First-principles data

At the HSE06 with spin–orbit coupling level, rhodium diantimonide (RhSb2) (P2_1/c) shows an electrical conductivity per relaxation time σ/τ of the undoped material in its most conductive direction at room temperature of 0.18 ×10¹⁸ per Ω m s, an electrical conductivity per relaxation time σ/τ of the undoped material in its most conductive direction at 600 K of 2.3 ×10¹⁸ per Ω m s, an electrical conductivity per relaxation time σ/τ of the undoped material in its most conductive direction at 900 K of 7.7 ×10¹⁸ per Ω m s, an undoped σ/τ along the second-best conducting axis at room temperature of 0.091 ×10¹⁸ per Ω m s, an undoped σ/τ along the second-best conducting axis at 600 K of 1.4 ×10¹⁸ per Ω m s and an undoped σ/τ along the second-best conducting axis at 900 K of 5.1 ×10¹⁸ per Ω m s.
At the HSE06 with spin–orbit coupling level, Sr2ZnHfS5 (Cmc21) shows a conductivity-to-relaxation-time ratio (undoped, a direction, 900 K) of 9.3e-05 ×10¹⁸ per Ω m s, a b-axis electrical conductivity per relaxation time σ/τ of the undoped material at 900 K of 9.2e-06 ×10¹⁸ per Ω m s and an undoped electrical conductivity over relaxation time along the c axis at 900 K of 3.2e-05 ×10¹⁸ per Ω m s.